With PBEsol+D3, we obtain for SeICl in P1, no. 1 a lowest optical phonon frequency at Γ (imaginary shown as negative) of 47.67 cm^-1.
Calculations on Be2HgZnS4 in Cm, no. 8 (cell parameters taken from Be2HgZnSe4) with HSE yield a lowest optical phonon frequency at Γ (imaginary shown as negative) of 45.64 cm^-1.
Calculations on CdAu2Al in P4/mmm, no. 123 with MACE-MPA-0 (machine-learned potential) (remark: doubtful: it relaxed to a cell whose proportions differ from the given one's by over 8%) yield a lowest optical phonon frequency at Γ (imaginary shown as negative) of -28.68 cm^-1.
With rVV10, we obtain for HgRhNiIn in F-43m, no. 216 a lowest optical phonon frequency at Γ (imaginary shown as negative) of 102.0 cm^-1.
With PET-OMAD-S (machine-learned potential), we obtain for Al2SnSe in I-42d, no. 122 a lowest optical phonon frequency at Γ (imaginary shown as negative) of 57.98 cm^-1.
Calculations on Lu2RuNi3 in R-3m with PET-OMat-S (machine-learned potential) yield a lowest optical phonon frequency at Γ (imaginary shown as negative) of 89.75 cm^-1.
Calculations on CaMnSn in P4/nmm (on the lattice of CaRhSn) with HSE yield a lowest optical phonon frequency at Γ (imaginary shown as negative) of 90.88 cm^-1.
With r²SCAN, we obtain for In4GeSb2Te in I-42m, no. 121 a lowest optical phonon frequency at Γ (imaginary shown as negative) of 40.85 cm^-1, an average lattice thermal conductivity at 300 K of 6.526 W/m·K, a lattice thermal conductivity perpendicular to the c axis at 300 K of 6.577 W/m·K, a lattice contribution to the c-axis thermal conductivity at 300 K of 6.423 W/m·K and an isotopically pure lattice thermal conductivity κ_pure at 300 K, averaged over x, y and z of 6.570 W/m·K.
Calculations on Hf2Pd3Ag in P4mm, no. 99 with GGA-PBEsol yield a lowest optical phonon frequency at Γ (imaginary shown as negative) of 79.16 cm^-1, an e-ph resistivity at 300 K (I ∥ ab) of 8.204 uOhm cm, a phonon-limited resistivity along the c axis at 300 K of 13.48 uOhm cm, an EPC constant λ of 0.137 and an electron mean free path λ (300 K) of 19.95 nm.
Calculations on 3R-copper gallium oxide (biaxial ε∥ = -0.5%, (10-10) plane) with DFT-LDA yield a lowest optical phonon frequency at Γ (imaginary shown as negative) of 122.5 cm^-1.
With GGA-PBEsol, we obtain for Hf4Ga3Si5 in Cm, no. 8 a lowest optical phonon frequency at Γ (imaginary shown as negative) of 86.66 cm^-1.
Calculations on SrBa3S4 in R-3m, no. 166 with DFT-LDA yield a lowest optical phonon frequency at Γ (imaginary shown as negative) of 60.89 cm^-1.
With HSE06+D3(BJ), we obtain for gold difluoride in Cmce, no. 64 (-1% uniaxial strain parallel to [001]) a lowest optical phonon frequency at Γ (imaginary shown as negative) of -417.2 cm^-1.
Calculations on CaCdSn2P4 in I-4 with GGA-PBEsol yield a lowest optical phonon frequency at Γ (imaginary shown as negative) of 56.11 cm^-1.
Calculations on Ta2CoRu5 in I4/mmm, no. 139 (under 1.5 GPa pressure) with HSE yield a lowest optical phonon frequency at Γ (imaginary shown as negative) of 72.60 cm^-1.
Calculations on NS2O in P-1 (at 2 GPa) with PET-OMAD-S+D3(BJ) (machine-learned potential) yield a lowest optical phonon frequency at Γ (imaginary shown as negative) of 50.02 cm^-1.
With GGA-PBEsol, we obtain for IrPd2Zn in I4/mmm, no. 139 a lowest optical phonon frequency at Γ (imaginary shown as negative) of 125.8 cm^-1, an e-ph resistivity at 300 K (I ∥ ab) of 29.93 uOhm cm, a phonon-limited resistivity along the c axis at 300 K of 76.66 uOhm cm, an EPC constant λ of 0.525 and an electron mean free path λ (300 K) of 3.788 nm.
Calculations on BaSrSe2O6 in R-3 with GGA-PBEsol yield a lowest optical phonon frequency at Γ (imaginary shown as negative) of 73.31 cm^-1.
Calculations on PbSnTe2 in R3m (-2.4% uniaxial strain along [1-100]) with HISS yield a lowest optical phonon frequency at Γ (imaginary shown as negative) of 39.60 cm^-1.
Calculations on Ti3Zn2Al in Cmmm, no. 65 with MACE-MPA-0 (machine-learned potential) yield a lowest optical phonon frequency at Γ (imaginary shown as negative) of 133.5 cm^-1.
With HISS, we obtain for La2AgIn3 in P3m1, no. 156 a lowest optical phonon frequency at Γ (imaginary shown as negative) of 74.99 cm^-1.
With PET-OMAD-S (machine-learned potential), we obtain for WTiSi2 in P4mm a lowest optical phonon frequency at Γ (imaginary shown as negative) of 177.4 cm^-1.
With HSE12s, we obtain for BaSrSnGe in Amm2 a lowest optical phonon frequency at Γ (imaginary shown as negative) of 66.38 cm^-1.
Calculations on Ta3Ge5As in C2, no. 5 with PET-MAD-S 1.6 (machine-learned potential) yield a lowest optical phonon frequency at Γ (imaginary shown as negative) of 108.2 cm^-1.
Calculations on AgCuAl4 in P4/mmm, no. 123 (cell parameters taken from AgCuGa4) with MACE-MPA-0 (machine-learned potential) yield a lowest optical phonon frequency at Γ (imaginary shown as negative) of 104.4 cm^-1.
Calculations on K2CdThTe4 in P2/m, no. 10 with PET-MAD-S 1.6 (machine-learned potential) yield a lowest optical phonon frequency at Γ (imaginary shown as negative) of 36.69 cm^-1.
Calculations on Y3LuCo4 in Cm, no. 8 with r²SCAN yield a lowest optical phonon frequency at Γ (imaginary shown as negative) of 81.00 cm^-1.
Calculations on HgZn4SeTe4 in Cm, no. 8 (+1.5% (001) biaxial strain, out-of-plane dimension fixed) with GGA-PBEsol yield a lowest optical phonon frequency at Γ (imaginary shown as negative) of 28.21 cm^-1.
Calculations on Hf2CrPd in Fm-3m, no. 225 with r²SCAN yield a lowest optical phonon frequency at Γ (imaginary shown as negative) of 147.3 cm^-1.
With GGA-PBEsol, we obtain for NaYW2O8 in I-4, no. 82 (cell parameters taken from NaBiW2O8) a lowest optical phonon frequency at Γ (imaginary shown as negative) of 78.48 cm^-1.
With SevenNet-0 (machine-learned potential), we obtain for CuHg2GaSe4 in I-4, no. 82 a lowest optical phonon frequency at Γ (imaginary shown as negative) of 29.21 cm^-1.
With r²SCAN, we obtain for MgAs2 in I4122, no. 98 (under +5.4% shear between [110] and [001]) a lowest optical phonon frequency at Γ (imaginary shown as negative) of 83.95 cm^-1, an average lattice thermal conductivity at 300 K of 6.481 W/m·K, a lattice thermal conductivity perpendicular to the c axis at 300 K of 5.597 W/m·K, a lattice contribution to the c-axis thermal conductivity at 300 K of 8.249 W/m·K and an isotopically pure lattice thermal conductivity κ_pure at 300 K, averaged over x, y and z of 6.538 W/m·K.